- Ca2Ga5Pd3 [Ibam]: DFT (r2SCAN) interband ε2 (3 eV) 8.0, interband ε2 (5 eV) 6.5
- BeHg3S4 [Amm2]: DFT-LDA formation energy -0.39 eV/atom
- AsCuMg(100) slab [P4/nmm], top layer a half-occupied layer of AsCuMg, then AsCuMg, from the bulk band edges: hybrid DFT (HSE06) surface electron affinity 3.84 eV
- ClH2Pu [R-3m]: r²SCAN+rVV10 energy above hull 0.0 meV/atom, cohesive energy 3.67 eV/atom, density 7.61 g/cm³, formation energy with spin-orbit coupling -1.232 eV/atom
- Ni2ScSn2Zr [R3m]: DFT (r2SCAN) elastic constant (C11) 192 GPa, elastic constant (C12) 75.3 GPa, elastic constant (C13) 81.7 GPa, elastic constant (C33) 185 GPa, elastic constant (C44) 65.4 GPa, elastic constant (C14) 10.5 GPa
- Hf5Ru4Al [P4/mmm]: DFT (r2SCAN) nearest neighbours (Hf–Ru) 2.77 Å, nearest neighbours (Hf–Al) 2.89 Å
- AuGaLa [C2/m]: DFT (r2SCAN) field gradient Vzz (La) 3.24 ×10²¹ V/m², field gradient's asymmetry (La) 0.82, quadrupole coupling size (La) 16.2 MHz, highest NQR line (La) 3.21 MHz, field gradient Vzz (Ga) 5.94 ×10²¹ V/m², field gradient's asymmetry (Ga) 0.24
- AgCdCuS4Si [I-4], N_{S}: r²SCAN with HSE06 band edges (remark: further charges may be stable) transition level above valence band (0/-1) 0.77 eV, transition level below conduction band (0/-1) 1.35 eV
- O6OsSr2Tl [P1]: DFT (r2SCAN) volume 15.3 Å³/atom
- In2B3As2Sb3 [Imm2]: AM05 volume 21.7 Å³/atom
- Ge6SiC [R3m], (11-20) surface, 5.7 Å film: DFT (r2SCAN) surface energy 0.84 J/m2
- α-(UO2)2(C2O4)(OH)2·2H2O: r²SCAN+rVV10 mean on site force constant (U) 776 N/m, mean on site force constant (H) 244 N/m, mean on site force constant (C) 888 N/m, mean on site force constant (O) 378 N/m